formula  symmetry  case  method  remark  result
B4 Mo3 V3  #38  -  r2SCAN  -  avg. Bader charge (V) 0.95 e; avg. Bader charge (Mo) 0.51 e; avg. Bader charge (B) -1.09 e
Ni2TiSi2O8  P-1  -  r2SCAN+U  -  magnetic moment 0.00 Bohr magnetons per atom
Pb1 Se5 Zn4  #44  -  GLLB-SC  -  electron band mass 0.74 m_e
IrTaO4  I41md  holes  r2SCAN with spin–orbit coupling  The undoped crystal's own electrons and holes change the coefficient by 10 μV/K or more up to 10¹⁸ per cm³ at 900 K, and the second set's often at heavier doping and lower temperature too. Those values hang on the gap, and on giving electrons and holes the same relaxation time. r2SCAN usually makes a gap too narrow. HSE06 gives these bands a gap of 2.34 eV  thermoelectric power at 900 K and a carrier density of 1e+18 cm⁻³ 636 uV/K; thermoelectric power at 900 K and a carrier density of 1e+19 cm⁻³ 560 uV/K; thermoelectric power at 900 K and a carrier density of 1e+20 cm⁻³ 364 uV/K; thermoelectric power at 900 K and a carrier density of 1e+21 cm⁻³ 177 uV/K
Ca1 In2 O6 Ti1  #146  temperature: 300 K  r2SCAN  -  cutoff frequency for 50% of the phonon heat transport in 100 nm grains 77 cm-1; cutoff frequency for 90% of the phonon heat transport in 100 nm grains 205 cm-1
CaF2 (calcium fluoride)  #189  -  r2SCAN  -  elastic stiffness constant C11 165 GPa; elastic stiffness constant C12 85.9 GPa; elastic stiffness constant C13 57.4 GPa; elastic stiffness constant C33 157 GPa; elastic stiffness constant C44 51.7 GPa
In1 Zn3  -  (001) slab, ≈8-Å-thick layer  PBEsol  -  WF 4.39 eV
Ca1 Ga5 Ru2  #12  -  rVV10  -  mean density of states in a window of roughly ±0.4 eV centred on EF 0.476 states/eV per atom
LiMnO4 (lithium permanganate)  #63  -  r2SCAN  -  magnetic moment 0.00 Bohr magnetons per atom
HfFeRh4Zn2  P4/mmm  -  r2SCAN  -  color coordinate L* 78; a* coordinate in CIELAB color space 2; b* -2; chroma C* 3
Co3 Ni1 Sc2  #166  -  r2SCAN with spin–orbit coupling  -  spin magnetization 0.45 T
MnS2O6F2 (manganese(II) fluorosulfate)  #147  neutral interstitial Cu (Cu_i), relative to the pure elements, supercell of 33 atoms  optB88-vdW  doubtful: it includes the strain energy of another functional's geometry  defect formation enthalpy ΔHf 1.67 eV